Simulation summary

We ran GGA-PBEsol on 6H-SiC (P63mc) ([0001] axis strained uniaxially by +0.8%) and found that its wavenumber of the lowest-lying optical phonon at the Brillouin zone centre (negative if imaginary) is 139.3 cm^-1, its mean phonon thermal conductivity κ_ph at a temperature of 300 K is 343.7 W m⁻¹ K⁻¹, its phonon thermal conductivity κ_ph in the plane normal to c at 300 K is 390.9 W m⁻¹ K⁻¹, its lattice thermal conductivity parallel to c (300 K) is 249.3 W m⁻¹ K⁻¹ and its directionally averaged lattice thermal conductivity at 300 K without isotope scattering is 387.4 W m⁻¹ K⁻¹. In the lab, unstrained SiC (6H, P63mc) shows a thermal conductivity of 4.9 W/(cm K) (298 K), a thermal conductivity of 490 W/(m K) (single crystal, in the basal plane, 300 K, high purity) and a thermal conductivity of 273 W/(m K) (single crystal, along c, 300 K, semi-insulating).

When AlBPSb (P3m1) ([0001] axis strained uniaxially by +1.6%) is calculated with GGA-PBEsol, the theoretical bandgap is 0.52 eV.

We ran GFN1-xTB (tight binding) on a neutral Si antisite on the Ge site (next to 3 Ge and 1 Si) in ordered Si0.5Ge0.5 (P-6m2) (32-atom supercell) and found that its theoretical occupied-unoccupied gap is 0.141 eV.

When Al2PSb (P3m1) is calculated with r2SCAN+D4, the CBM effective mass is 0.18 m_e.

When Cs2CoS3 (C2/m) (element: Cs) is calculated with r²SCAN, the average binding energy of interstitial Cs is 1.80 eV/atom, the volumetric swelling on cesium uptake is 14.2 % and the energy of the Cs-filled structure relative to competing phases is 53 meV atom⁻¹.

When Sc4AlCu3 (Im-3m) is calculated with GGA-PBE, the D_calc is 4.589 g/cm3, the nearest-neighbor distance averaged over all atoms is 2.858 angstrom, the lattice parameter along the a axis is 6.601 angstrom, the mean nearest-neighbour (NN) distance of copper for a coordination number of 8 is 2.858 angstrom and the mean nearest-neighbour (NN) distance of aluminum for a coordination number of 8 is 2.858 angstrom.

When W2Mo2S7Se (Pm) is calculated with GFN1-xTB (tight binding) (remark: doubtful: it relaxed to a cell whose proportions differ from the given one's by over 8%), the CBM effective mass is 0.81 m_e.

We ran r2SCAN+D4 on Li6NHBr2 (Fm-3m) and found that its average volume per atom is 14.5 A^3/atom.

When ThIrZn (P-62m) is calculated with r²SCAN, the G is 42 GPa and the modulus of elasticity in tension is 113 GPa.

We ran MACE-MPA-0 (machine-learned potential) on TiRhAl2 (P4/mmm) and found that its average volume per atom is 14.9 A^3/atom.

We ran GW (G0W0@PBE) on wurtzite AlSb (P63mc) and found that its theoretical bandgap is 1.44 eV. In experiments on AlSb (zincblende, F-43m), the band gap is 1.63 eV.

When Zr2CN (P4/mmm) is calculated with DFT-LDA, the average volume per atom is 12.0 A^3/atom.